Computed values

| crystal | space group | system | method | result | experiment |
|---|---|---|---|---|---|
| Rb₂MnI₅Br | I4mm, tetragonal | - | DFT (LDA) | mean atomic volume 35 Å³ per atom | - |
| Sn₂Te₃ | R3̄m, rhombohedral | ε_biax = +2.4% in the (0001) plane | TM | theoretical band gap 0.0 eV | - |
| N | P6₃/mmc, hexagonal | at 1 gigapascals | HSE06+BSE | lowest direct exciton binding energy 5.497 eV; lowest bright exciton energy 7.327 eV; refractive index at 589 nm including excitonic effects 1.436 | N2 (solid) at ambient pressure: refractive index = 1.22 (at 488 nm, 60 K) |
| cubic Laves phase NbCo₂(110) | - | top layer NbCo, then Co and, on the other side, top layer Co, then NbCo | DFT (r2SCAN) | average surface energy 2.78 J/m2; half the trace of the mean surface stress tensor (tensile positive) 1.8 N/m | - |